r2SCAN meta-GGA run on InPaO4 (I41/amd) finished: total magnetization = 0.00 μB per formula unit
r2SCAN meta-GGA run on Be3W2Si (#212) finished: total magnetization = 0.00 μB per formula unit
r2SCAN meta-GGA run on Ni2HoB2 (#15) (remark: 4f moments left out) finished: total magnetization = 0.00 μB per formula unit
r²SCAN+rVV10 run on ScCu2Sb2O4Se2 (#139) finished: total magnetization = 0.00 μB per formula unit
vdW-DF-cx run on Ga4Se3S (#6) finished: total magnetization = 0.00 μB per formula unit
DFT-LDA run on B2 NiMn (Pm-3m) finished: total magnetization = 4.30 μB per formula unit
r2SCAN meta-GGA run on AgCoBiO4 (R-3) finished: total magnetization = 0.00 μB per formula unit
DFT-LDA run on ZnFe2Sc2 (#71) (remark: another spin order may be lower) finished: total magnetization = 1.84 μB per formula unit
HSEsol run on Ti12Hf3Ba16SiO48 (#107) finished: total magnetization = 0.00 μB per formula unit
vdW-DF2 run on Heusler MnIr2Al (Fm-3m) (remark: other calculations of this phase find no net moment) finished: total magnetization = 4.02 μB per formula unit
PBEsol+U run on CuCaO2 (#59) (remark: another spin order may be lower) finished: total magnetization = 1.00 μB per formula unit
r2SCAN meta-GGA run on Ag3SrO4 (#223) finished: total magnetization = 0.00 μB per formula unit
r2SCAN meta-GGA run on NiBa3O5 (#140) finished: total magnetization = 4.00 μB per formula unit
r2SCAN meta-GGA run on ZnAlF5 (C2/c) finished: total magnetization = 0.00 μB per formula unit
r²SCAN+rVV10 run on NaGeTe2 (#2) finished: total magnetization = 0.00 μB per formula unit
PBE0 run on Lu7Y8RuO32 (#8) (remark: the magnetic order is undecided) finished: total magnetization = 5.00 μB per formula unit